Simulation summary

| Compound | Symmetry | Method | Result |
|---|---|---|---|
| DyCo3Ga2 | P6/mmm | r2SCAN | energy above the convex hull 59 meV atom⁻¹; N(E_F) 0.56 per eV per atom; Sommerfeld parameter γ from the bare DOS at E_F 7.86 mJ/(mol K²); ρ_calc 9.01 g/cm³; μ_net without 4f moments 0.00 μB per formula unit |
| PbAl3(BO3)4 | R32 | r2SCAN | energy above the convex hull 21 meV atom⁻¹; atomisation energy per atom 6.30 eV per atom; N(E_F) 0.11 per eV per atom; Sommerfeld parameter γ from the bare DOS at E_F 5.2 mJ/(mol K²); ρ_calc 4.75 g/cm³; DFT+SOC formation energy -2.663 eV per atom |
| Ag1 O8 P2 Ru1 | C2/m | r2SCAN | heat capacity C_v at 50 K 36 J/(mol K); heat capacity C_v at 100 K 83 J/(mol K); heat capacity C_v at 200 K 156 J/(mol K); heat capacity C_v at 298 K 200 J/(mol K); heat capacity C_v at 600 K 262 J/(mol K); heat capacity C_v at 1000 K 284 J/(mol K) |
| Hf2ZrN | Cmmm | r2SCAN | energy above the convex hull 6 meV atom⁻¹; atomisation energy per atom 6.84 eV per atom; N(E_F) 0.40 per eV per atom; Sommerfeld parameter γ from the bare DOS at E_F 3.72 mJ/(mol K²); ρ_calc 10.87 g/cm³; DFT+SOC formation energy -1.042 eV per atom |
| As1 B1 Ta2 | P63/mmc | r2SCAN | energy above the convex hull 0.0 meV atom⁻¹; atomisation energy per atom 7.01 eV per atom; N(E_F) 0.20 per eV per atom; Sommerfeld parameter γ from the bare DOS at E_F 1.92 mJ/(mol K²); ρ_calc 12.64 g/cm³; DFT+SOC formation energy -0.768 eV per atom |
| Cd1 Co2 Ti3 | Fd-3m | r²SCAN, quasi-harmonic to first order, at constant pressure, with the electrons' part, if any | constant-pressure heat capacity C_p at 300 K computed with the r2SCAN functional 144.0 J/(mol K) |
| La2 Mn1 N5 Nb1 | Cmc21 | r2SCAN | energy above the convex hull 70 meV atom⁻¹; atomisation energy per atom 5.82 eV per atom; N(E_F) 0.10 per eV per atom; Sommerfeld parameter γ from the bare DOS at E_F 2.16 mJ/(mol K²); ρ_calc 6.63 g/cm³ |
| Ir2 Sr1 Zn1 | R-3m | r2SCAN | energy above the convex hull 66 meV atom⁻¹; atomisation energy per atom 4.69 eV per atom; N(E_F) 0.73 per eV per atom; Sommerfeld parameter γ from the bare DOS at E_F 6.84 mJ/(mol K²); ρ_calc 9.79 g/cm³; DFT+SOC formation energy -0.307 eV per atom |
| Ag1 Fe1 Sc2 | P4/mmm | PBEsol+DMFT | Sommerfeld constant 6.384 mJ/(mol K²) |
| Cr3 Fe1 | Cmcm | PBEsol+DMFT | Sommerfeld constant 29.888 mJ/(mol K²) |
| Au1 La1 Sr2 | P4mm | r2SCAN | energy above the convex hull 71 meV atom⁻¹; atomisation energy per atom 3.13 eV per atom; N(E_F) 0.66 per eV per atom; Sommerfeld parameter γ from the bare DOS at E_F 6.24 mJ/(mol K²); ρ_calc 5.41 g/cm³; DFT+SOC formation energy -0.399 eV per atom |
| Cu1 Nb2 V1 | Ama2 | PBEsol+DMFT | Sommerfeld constant 22.504 mJ/(mol K²) |